Simulation summary

DFT (r2SCAN) predicts that Se8Sn2TaV (P2/m, no. 10) (remark: another spin order may be lower) has a magnetic moment of 1.16 μB per formula unit.

DFT-PBEsol gives CoN3Sr3 (P63/m, no. 176) (remark: the magnetic order is undecided) a magnetic moment of 1.30 μB per formula unit.

DFT (r2SCAN) predicts that Y2Sc2SnSiO (P4/nmm) has a magnetic moment of 1.63 μB per formula unit.

DFT-PBEsol gives MgCdCu2O4 (R3m) (remark: another spin order may be lower) a magnetic moment of 0.63 μB per formula unit.

DFT (r2SCAN) gives Nb2O6V (P42/mnm, no. 136) a magnetic moment of 0.00 μB per formula unit.

r2SCAN+rVV10 gives AgBrHgSe (Pmma, no. 51) a magnetic moment of 0.00 μB per formula unit.

DFT (r2SCAN) gives BiCdO2Cl (P21/m) a magnetic moment of 0.00 μB per formula unit.

r2SCAN+rVV10 predicts that CeOSbZn (P4/nmm, no. 129) (remark: the magnetic order is undecided) has a magnetic moment of 1.0 μB per formula unit.

r2SCAN+rVV10 gives Br3GeTl (Pnma, no. 62) a magnetic moment of 0.00 μB per formula unit.

r2SCAN+rVV10 predicts that As2GeI2Zn2 (P-4m2, no. 115) has a magnetic moment of 0.00 μB per formula unit.

DFT-PBE gives LiGaSe2 (lithium selenogallate) (Pna21, no. 33) a magnetic moment of 0.00 μB per formula unit.

mBEEF predicts that FeMnSe3 (P21/m) (remark: another spin order may be lower) has a magnetic moment of 4.99 μB per formula unit.